At the Boltzmann equation in PET-MAD, on a structure that the potential relaxed and DFT didn't level, zeta-V2O5 (temperature: 300) shows a coherence fraction κC/κL at 300 K (MLIP, BTE) of 13.74 %, a relative contribution of four-phonon processes to the scattering of heat-carrying modes at 300 K, from the Boltzmann transport equation with a machine-learned potential of 13.0 %, a phonon MFP at 50% of cumulative κL at 300 K from the Boltzmann transport equation with an MLIP of 14.1 nm, a lattice thermal conductivity along the a axis at 300 K from the Boltzmann transport equation with a machine learning interatomic potential of 2.07 W/m·K, a lattice thermal conductivity κb at 300 K from BTE calculations with an ML potential of 6.66 W/m·K and a MLIP-based BTE lattice thermal conductivity along c at 300 K of 2.82 W/m·K. In the lab, V2O5 (Pmmn) shows a thermal conductivity of 4.4 W/(m K) (298 K).